Simulation summary

Task: estimate the DFT (r2SCAN) result for LaIr<sub>2</sub>Sn<sub>4</sub> (Pnma, No. 62).
Answer: mean Bader charge on lanthanum atoms 1.43 e, mean Bader charge on iridium atoms -1.45 e and mean Bader charge on tin atoms 0.37 e

Task: estimate the rSCAN result for MgScPtRh (F-43m, No. 216) (remark: doubtful: it includes the strain energy of another functional's geometry).
Answer: formation enthalpy -1.02 eV/atom

Q: What does DFT (r2SCAN) give for YPt<sub>4</sub>GaAl<sub>2</sub> (R-3m, No. 166)?
A: The elastic constant C<sub>11</sub> is 268 GPa, the elastic constant C<sub>12</sub> is 130 GPa, the elastic constant C<sub>13</sub> is 107 GPa, the elastic constant C<sub>33</sub> is 165 GPa, the elastic constant C<sub>44</sub> is 68.3 GPa and the elastic constant C<sub>14</sub> is 1.9 GPa.

Task: estimate the hybrid DFT (HSE06) result for La<sub>2</sub>Zr<sub>2</sub>O<sub>7</sub> (C2/m, No. 12).
Answer: calculated band gap 5.66 eV

Q: What does r2SCAN+D3(BJ)-ATM give for the (100) surface of ScTaGa (P4/nmm, No. 129) (9.7 Å film)?
A: The vacuum work function is 3.65 eV.

Task: estimate the DFT (r2SCAN) result for MgSiAsP (I212121) (remark: signs depend on the cell's orientation).
Answer: piezoelectric stress coefficient e<sub>14</sub> -0.12 C m⁻², piezoelectric stress coefficient e<sub>25</sub> -0.12 C m⁻² and piezoelectric stress coefficient e<sub>36</sub> -0.25 C m⁻²

Q: What does DFT (r2SCAN) give for Ni in dilute solid solution in ordered Hf<sub>0.125</sub>Ti<sub>0.875</sub>N (Fm-3m, No. 225) (remark: it replaces Hf)?
A: The heat of solution ΔH<sub>sol</sub> at the solubility limit is 1.95 eV, the solute-induced volume change is -5.0 Å³ per solute atom and the solute magnetic moment is 1.4 Bohr magnetons.

Q: What does hybrid DFT (HSE06) give for the Sr–Al complex (Sr<sub>Hf</sub>–Al<sub>Hf</sub>) in monoclinic HfO<sub>2</sub> (P2<sub>1</sub>/c, No. 14) (remark: the host may rearrange around Al_Hf–Sr_Hf(-1))?
A: The total magnetisation (charge state -1) is 0 Bohr magnetons.

Task: estimate the DFT (r2SCAN) result for LiGaOS (Pmc2<sub>1</sub>, No. 26).
Answer: E above hull 39 meV/atom, cohesive energy 4.22 eV/atom and ρ 3.34 g/cm3

Q: What does r2SCAN with spin–orbit coupling give for LaOS (Cmce, No. 64)?
A: The S (undoped, τ ∝ 1/DOS, 900 K) is 720 μV/K.

Task: estimate the DFT (r2SCAN) result for BaCm(PO<sub>4</sub>)<sub>2</sub> (C2/c, No. 15).
Answer: bare plasma frequency ω<sub>pl</sub> 0.72 eV, Fermi-surface rms average of v<sub>F</sub> 0.78 ×10⁵ m/s, product of electrical resistivity ρ and carrier mean free path λ 81.9 ×10⁻¹⁶ Ω m², lowest plasma frequency ω<sub>p</sub> 0.41 eV, ω<sub>p</sub>,max 0.98 eV and figure of merit ρλ along the optimal transport axis 50.2 ×10⁻¹⁶ Ω m²

Q: What does DFT (r2SCAN) give for La<sub>2</sub>Pt<sub>3</sub>AuSb<sub>4</sub> (P-4m2, No. 115)?
A: The bare plasma frequency ω<sub>pl</sub> is 3.72 eV, the Fermi-surface rms average of v<sub>F</sub> is 6.65 ×10⁵ m/s, the product of electrical resistivity ρ and carrier mean free path λ is 24.7 ×10⁻¹⁶ Ω m², the lowest plasma frequency ω<sub>p</sub> is 2.72 eV, the ω<sub>p</sub>,max is 4.13 eV and the figure of merit ρλ along the optimal transport axis is 19.8 ×10⁻¹⁶ Ω m².

Task: estimate the hybrid DFT (HSE06) result for a Pr substitutional on Cd in Cd<sub>3</sub>BeTe<sub>4</sub> (P-43m, No. 215) (remark: further charges may be stable; 4f levels left out).
Answer: transition level (+/−) above E<sub>v</sub> 1.99 eV and transition level (+/−) below E<sub>c</sub> 0.11 eV

Q: What does DFT-PBEsol give for Cd3Zn2HgO6 (C2/m)?
A: The calculated band gap is 0.00 eV.

Q: What does r2SCAN+rVV10 give for the hexagonal TaSi<sub>2</sub>(0001)/bcc Cr(111) interface?
A: The work of separation W<sub>sep</sub> is 4.04 J/m^2, the shortest nearest-neighbor distance across the interface is 2.36 angstrom and the contact potential difference Φ(TaSi<sub>2</sub>) − Φ(Cr) is 0.60 eV.

Task: estimate the DFT (r2SCAN) result for Ti<sub>3</sub>VCrN<sub>5</sub> (R3m, No. 160) (+1% biaxial strain in the (0001) plane) (remark: doubtful).
Answer: strain energy E<sub>s</sub> 3.260 meV/atom and average in-plane stress (tensile positive) 5.473 GPa

Task: estimate the r2SCAN+rVV10 result for Cu<sub>6</sub>InP<sub>3</sub> (Pmm2, No. 25).
Answer: ρ 6.40 g/cm3, formation energy ΔE<sub>cp</sub> relative to the most competing phases 70 meV/atom, cohesive energy 3.88 eV/atom and density of states at the Fermi level 0.37 per eV per atom

Q: What does DFT (r2SCAN) give for Ni4GeSi3 (P21/m)?
A: The elastic constant C<sub>46</sub> is 1.2 GPa.

Q: What does r2SCAN+rVV10 give for Cs<sub>6</sub>SI<sub>2</sub>Br<sub>2</sub> (C2/m, No. 12)?
A: The calculated direct gap E<sub>g</sub>^dir is 2.04 eV and the calculated fundamental gap including spin–orbit effects is 2.04 eV.

Task: estimate the r2SCAN with spin–orbit coupling result for n-type conduction in CaSn(PO<sub>4</sub>)<sub>2</sub> (C2/m, No. 12).
Answer: Seebeck coefficient S at T = 600 K and doping concentration 1e+18 cm⁻³ -540 μV/K, Seebeck coefficient S at T = 600 K and doping concentration 1e+19 cm⁻³ -343 μV/K, Seebeck coefficient S at T = 600 K and doping concentration 1e+20 cm⁻³ -162 μV/K and Seebeck coefficient S at T = 600 K and doping concentration 1e+21 cm⁻³ -59 μV/K

Q: What does r2SCAN+rVV10 give for Mn<sub>2</sub>AsTe<sub>2</sub> (R-3m, No. 166)?
A: The R at λ = 450 nm is 42 %, the R at λ = 550 nm is 50 %, the R at λ = 633 nm is 57 % and the R at λ = 650 nm is 57 %.

Task: estimate the r2SCAN with HSE06 band edges result for an Al substitutional on Zn in Ba<sub>2</sub>ZnGe<sub>2</sub>O<sub>7</sub> (P-42<sub>1</sub>m, No. 113) (in the growth that favours it most).
Answer: formation energy (charge +1, Fermi level at VBM) -3.58 eV and formation energy (charge -1, Fermi level at VBM) 5.32 eV

Task: estimate the r2SCAN+rVV10 and r2SCAN result for RhSiTe<sub>3</sub> (R-3, No. 148).
Answer: α<sub>e</sub> 0.037, electron polaron binding energy 0.63 meV, electron polaron mass 0.30 m_0, hole polaron coupling constant (Froehlich alpha) 0.093, hole polaron binding energy 1.6 meV and polaron mass for holes 1.5 m_0

Q: What does WC give for AgAuIn<sub>2</sub>S<sub>4</sub> (I-4, No. 82)?
A: The formation enthalpy is -0.36 eV/atom.